{"compound": "CsK2InCl6", "space_group": "R-3", "method": "r²SCAN", "unit cell volume (hexagonal axes, 30 atoms) [Å³]": 1040}
{"compound": "La3BiTe2", "space_group": "P-3m1", "method": "r2SCAN+rVV10", "unit cell volume [Å³]": 207.6, "number of atoms in the cell": 6}
{"compound": "Mg2ZrO4", "space_group": "Pbam", "method": "r2SCAN+D3(BJ)", "unit cell volume [Å³]": 158.6, "number of atoms in the cell": 14}
{"compound": "tetragonal Ba2Rh2Si2Bi", "space_group": "I4/mmm", "method": "r²SCAN", "unit cell volume (Z = 2) [Å³]": 366.0}
{"compound": "monoclinic NpAg3Cl7", "space_group": "Cm", "method": "r2SCAN+U", "unit cell volume [Å³]": 633.6, "number of atoms in the cell": 22}
{"compound": "SrBVO5", "space_group": "P3121", "method": "PBE+U", "unit cell volume (24 atoms) [Å³]": 320.2}
{"compound": "orthorhombic ZnCu2Ca2", "space_group": "Immm", "method": "r²SCAN", "unit cell volume (10 atoms) [Å³]": 206.7}
{"compound": "CaAuGa6", "space_group": "P4/mmm", "method": "MACE-MPA-0 (machine-learned potential)", "unit cell volume [Å³]": 164.1, "number of atoms in the cell": 8, "volume per atom [Å³]": 20.52}
{"compound": "tetragonal In2ScLu", "space_group": "P4/mmm", "method": "PBEsol", "unit cell volume (4 atoms) [Å³]": 90.82}
{"compound": "monoclinic PtHf3S2Se6", "space_group": "P2/m", "method": "HSE06+D3", "unit cell volume (12 atoms) [Å³]": 287.0, "volume per atom [Å³]": 23.91}
{"compound": "tetragonal Zn5Pt11Pd8", "space_group": "P4/mmm", "method": "PBEsol", "unit cell volume [Å³]": 347.5, "number of formula units Z": 1}
{"compound": "tetragonal MoCs2OBr5", "space_group": "I4mm", "method": "PBEsol", "unit cell volume (Z = 2) [Å³]": 591.9}